First-principles data

Calculations on germanium monosulfide (GeS) [P21/m] with LDA yield a density of states within about 0.4 eV of the Fermi energy of 0.089 states/eV per atom and a highest phonon frequency at q = 0 for the cell used in the calculation of 418.5 cm-1.

With r2SCAN+rVV10, we obtain for Tl2SiTe3 [P21/c] a calculated density of 7.01 g/cc, a decomposition energy (negative if stable) of -4 meV/atom and an energy of cohesion of 3.10 eV atom⁻¹.

With HSE, we obtain for a neutral S-site vacancy (site 3 of 4) in SnCd4S4Se [Cm] (30-atom cell) (remark: doubtful: the average over energy may be far from the value at the Fermi level itself, and can even change the other way) a density of states within about 0.4 eV of the Fermi energy of 0.109 states/eV per atom.

Calculations on VAsO4 [P21/c] with r²SCAN yield an elastic constant C11 of 227 GPa, an elastic constant C12 of 66.9 GPa, an elastic constant C13 of 64.1 GPa, an elastic constant C22 of 231 GPa, an elastic constant C23 of 69.3 GPa and an elastic constant C33 of 89.4 GPa.